Computed values

DFT-r2SCAN run on Fe2Sr2OSe2F2 in I4/mmm, #139 finished: bulk/shear modulus ratio = 1.83, longitudinal wave velocity = 4.89 km/s, transverse speed of sound = 2.75 km/s, average sound velocity = 3.06 km/s, Debye temp. = 352 K, amorphous limit of the lattice thermal conductivity = 0.86 W/m·K
r2SCAN+rVV10 run on (CH6N3)(BF4) in R3m, #160 (remark: without LO-TO splitting) finished: highest optical phonon frequency at Γ = 3620 1/cm